Simulation summary

| crystal | space group | theory | result |
|---|---|---|---|
| In6PAs5 | P3m1, #156 | r²SCAN | volume of the conventional unit cell 336.1 Å³; number of formula units Z 1 |
| LaFAt2 | R3m, #160 | PET-MAD-S 1.6+D3(BJ) (machine-learned potential) | volume of the conventional unit cell (hexagonal axes) 388.7 Å³; number of formula units Z 3 |
| InHfTe2 | P-3m1, #164 | r²SCAN+rVV10 | volume of the conventional unit cell 117.5 Å³; number of atoms in the cell 4 |
| OsFeP2 | Pmc2_1, #26 | HSE06 | volume of the conventional unit cell 97.37 Å³; number of formula units Z 2; volume per atom 12.17 Å³ |
| Zn2InTaN4 | Pmn2_1, #31 | r²SCAN | volume of the conventional unit cell (Z = 2) 211.8 Å³ |
| K2TeBrCl5 | I4mm, #107 | HSE06 | volume of the conventional unit cell 565.2 Å³; number of formula units Z 2; volume per atom 31.40 Å³ |
| CuHg2GaSe4 | Cm, #8 | PET-OMAD-S (machine-learned potential) | volume of the conventional unit cell (16 atoms) 397.9 Å³ |
| Rb2CuBr7 | I4/mmm, #139 | r²SCAN | volume of the conventional unit cell 685.1 Å³; number of formula units Z 2 |
| PbZnS2 | I-42d | HSE06 | volume of the conventional unit cell 392.5 Å³; number of atoms in the cell 16; volume per atom 24.53 Å³ |
| PbSnS2 | P4mm, #99 | LDA | volume of the conventional unit cell (4 atoms) 93.93 Å³ |
| InB5P6 | Amm2, #38 | PBE+D3(BJ) | volume of the conventional unit cell (24 atoms) 404.1 Å³ |
| Gd2TiO5 | Pnma, #62 | r²SCAN | volume of the conventional unit cell 429.1 Å³; number of formula units Z 4 |
| rock-salt TiC | - | r²SCAN | volume of the conventional unit cell (8 atoms) 81.35 Å³; volume per atom 10.17 Å³ |
| CrTaC2 | R-3m, #166 | rSCAN | volume of the conventional unit cell (hexagonal axes) 122.0 Å³; number of atoms in the cell 12 |
| Ge2Te3Se | Cm, #8 | r²SCAN+D3(BJ) | volume of the conventional unit cell (12 atoms) 408.3 Å³; volume per atom 34.03 Å³ |
| LuOs2Si2 | I4/mmm, #139 | PET-MAD-S 1.6 (machine-learned potential) | volume of the conventional unit cell (10 atoms) 161.9 Å³; volume per atom 16.19 Å³ |